First-principles data

When TlNi2SbO6 (space group R3) is calculated with r2SCAN+U, the electron effective mass for density of states calculations is 0.26 mₑ, the NC (300 K) is 3.3e+18 cm^-3, the energy distance to the next-lowest conduction band with the same spin orientation is 3.08 eV, the ΔE from CBM to opposite-spin CBM is 0.00 eV, the hole mass is 7.2 mₑ and the m*_DOS,h is 13 mₑ.
When distrontium cuprate (space group Immm) (-1% biaxial strain in the (010) plane) is calculated with optB88-vdW, the density of states within about 0.2 eV of the Fermi energy is 0.117 states/eV per atom.
We ran r2SCAN+U on Sr2CoMoO6 (space group P2_1/c) and found that its rigidity modulus is 64.0 GPa, its modulus of elasticity is 168 GPa, its Poisson's ratio is 0.31, its ρ_calc is 5.71 g/cc, its bulk modulus (K) is 147 GPa and its AU is 0.23.
We ran r2SCAN on Ca3Pt4Si4 (space group Immm) and found that its B0 is 110 GPa.
We ran r2SCAN+DMFT at 600 K on Hf2TiN3 (space group P-3m1) (double counting: following, bands: r2scan, kelvin: 600) and found that its percentage of magnetic-ion-derived states at the poorer edge of the DMFT gap Eg, reported as 0 if Eg is zero or set by a wide band is 0.00 %.
When a vacant Ca site (VCa) in Ca4AsPO (space group I4mm) (site 4b at 0 0.5 0.17, in the growth that favours it most) is calculated with r2SCAN with HSE06 band edges (remark: further charges may be stable), the formation energy for EF in the middle of the band gap is 0.82 eV.
We ran r2SCAN + spin-orbit coupling on MgCoPd6 (space group P4/mmm) and found that its magnetocrystalline anisotropy energy per unit volume is 0.65 MJ/m³, its anisotropy energy E_ani is 0.48 meV per magnetic atom, its dimensionless magnetic hardness (κ) is 2.74, its BH_max limit is 22 kJ/m³ and its spin magnetization is 0.33 T.
When ZnZr6N3 (space group P2_1/m) is calculated with r2SCAN, the stiffness coefficient c44 is 86.9 GPa, the stiffness coefficient c55 is 72.5 GPa, the stiffness coefficient c66 is 78.4 GPa, the stiffness coefficient c15 is -5.1 GPa, the stiffness coefficient c25 is 15.4 GPa and the stiffness coefficient c35 is -15.1 GPa.
We ran r2SCAN on Sc3MgNi4 (space group R-3m) and found that its Im ε_inter at ħω = 0.5 eV is 74, its Im ε_inter at ħω = 0.75 eV is 24, its Im ε_inter at ħω = 1 eV is 11, its Im ε_inter at ħω = 1.25 eV is 10, its Im ε_inter at ħω = 1.5 eV is 7.7 and its Im ε_inter at ħω = 2 eV is 7.4.
When Tl2LaNpS4 (space group P2/m) is calculated with r2SCAN+rVV10, the electron effective mass for density of states calculations is 4.5 mₑ, the NC (300 K) is 2.4e+20 cm^-3, the energy distance to the next-lowest conduction band with the same spin orientation is 0.01 eV, the hole mass is 1.4 mₑ, the m*_DOS,h is 2.0 mₑ and the effective density of states for holes at T = 300 K is 6.8e+19 cm^-3.
We ran r2SCAN + spin-orbit coupling on electrons in the conduction band of SrNb2O4 (space group Pbcm) and found that its (S²σ/τ)_max at T = 300 K is 18 ×10¹⁰ W/(m K² s), its (S²σ/τ)_max at T = 600 K is 34 ×10¹⁰ W/(m K² s) and its (S²σ/τ)_max at T = 900 K is 45 ×10¹⁰ W/(m K² s).
When Li3Lu(BO3)2 (space group P21/c) is calculated with r2SCAN shifted to the HSE06 gap, the RI (long-wavelength limit) is 1.66, the high-frequency dielectric constant is 2.76, the index of refraction at 589 nm is 1.68, the zero-frequency electronic birefringence Δn(0) is 0.028, the double refraction for 589 nm light is 0.029 and the Vd is 65.
When an Al substitutional on In (Al_In) (site 1 of 2) in monoclinic indium vanadate (space group C2/m) (1 in 4) is calculated with GW (G0W0@r2SCAN), the calculated widest band gap in the vicinity of the Fermi level is 5.132 eV and the calculated HOMO-LUMO gap is 5.132 eV.
We ran HSE06 on C8H14Cl2N10 (space group P-1) and found that its calculated band gap is 2.9 eV.
We ran r2SCAN on SrScO2 (space group C2/c) and found that its calculated band gap is 0.0 eV.
We ran r2SCAN on BaPtCu (space group P-6m2) and found that its number of electrons in occupied 5p states per Ba atom is 6.0, its occupied Ba 5p band center relative to the Fermi level is -13.44 eV, its number of electrons in occupied 5d states per Pt atom is 9.4, its occupied Pt 5d band center relative to the Fermi level is -2.69 eV, its number of electrons in occupied 3d states per Cu atom is 9.8 and its occupied Cu 3d band center relative to the Fermi level is -2.64 eV.
We ran r2SCAN on Ta4ZnSi (space group I422) and found that its real part of the dielectric function at 633 nm is 6.6 and its imaginary permittivity ε″ at 633 nm is 22.
When SrLaC4 (space group C2/m) is calculated with r2SCAN, the closest C–C contact distance is 1.27 angstrom, the shortest La–C distance is 2.67 angstrom and the shortest Sr–C distance is 2.73 angstrom.
When Zn2FeV3O8 (space group R-3m) is calculated with r2SCAN+U and HSE06, the wavenumber of the highest-lying longitudinal polar phonon is 689 1/cm.
When YCu6Au6 (space group Immm) is calculated with r2SCAN, the g(EF) is 0.32 per eV per atom.
When hole carriers in HgCd2Te3 (space group Cmc2_1) is calculated with r2SCAN + spin-orbit coupling (remark: The undoped crystal's own electrons and holes change the coefficient by 10 μV/K or more up to 10¹⁸ per cm³ at 600 K and up to 10¹⁹ at 900 K, and the second set's often at heavier doping and lower temperature too. Those values, of which some even have their sign reversed, hang on the gap, and on giving electrons and holes the same relaxation time. r2SCAN usually makes a gap too narrow. HSE06 gives these bands a gap of 0.76 eV), the thermopower S with 1e+18 carriers/cm³ at 300 K is 428 μV/K, the thermopower S with 1e+19 carriers/cm³ at 300 K is 248 μV/K, the thermopower S with 1e+20 carriers/cm³ at 300 K is 108 μV/K and the thermopower S with 1e+21 carriers/cm³ at 300 K is 28 μV/K.
When BeGeN2 (space group I-42d) is calculated with PBEsol (remark: doubtful), the effective mass of electrons is 0.37 mₑ.
When C15H10BrClO3 (space group P-1) is calculated with r2SCAN+rVV10, the formation energy is -0.2 eV per atom.
When YCu5 (space group F-43m) is calculated with r2SCAN, the volume-normalized absorption cross section of a small nanosphere in water (400–700 nm) is 19 μm²/μm³ and the volume-normalized absorption cross section of a small nanosphere in water (700–1350 nm) is 7.0 μm²/μm³.
We ran r2SCAN on Li4Al3Ge3O12I sodalite and found that its high-frequency dielectric constant is 2.66, its lattice contribution to the permittivity ε_latt is 2.73, its refraction index is 1.63, its birefringence is 0.000, its R (below Eg) is 0.058 and its electronic polarizability volume is 28.3 Å³ per formula unit.
When MgNiSi (space group Pnma) is calculated with r2SCAN, the bare Drude plasma energy is 4.71 eV, the lowest of the three principal unscreened plasma energies is 3.59 eV, the lowest-energy plasmon is 17.32 eV, the quasi-static Q_LSPR (−ε1/ε2) at 633 nm is 0.44, the solar absorptance of an opaque sample is 39 % and the daylight transmission at 10 nm thickness is 35 %.
When Rh4CuIn3 (space group P4/mmm) is calculated with r2SCAN, the bare Drude plasma energy is 4.54 eV, the lowest of the three principal unscreened plasma energies is 4.44 eV, the lowest-energy plasmon is 12.75 eV, the quasi-static Q_LSPR (−ε1/ε2) at 633 nm is 0.07, the solar absorptance of an opaque sample is 43 % and the daylight transmission at 10 nm thickness is 25 %.
When CaAg2HfF8 (space group Pmmm) is calculated with r2SCAN (remark: has imaginary modes), the minimum phonon frequency (negative if imaginary) is -117 1/cm and the maximum phonon frequency is 551 1/cm.
When a B substitutional on Ge (BGe) in zinc-blende GeSi (in the growth that favours it most) is calculated with r2SCAN with HSE06 band edges, the formation energy for EF in the middle of the band gap is 0.59 eV.
We ran HSE06 on Ca2BrCl3 (space group R-3m) and found that its calculated band gap is 6.2 eV.
We ran HSE06 on CdPb2HgS3Se (space group Pm) (remark: without LO-TO splitting) and found that its ω_max(Γ) is 296 1/cm.
We ran r2SCAN shifted to the HSE06 gap on Ca2ThH8 (space group Immm) and found that its n (E ∥ a, λ = 589 nm) is 2.52, its b-axis refractive index at 589 nm is 2.42 and its refractive index for 589 nm light polarised parallel to the c-axis is 2.38.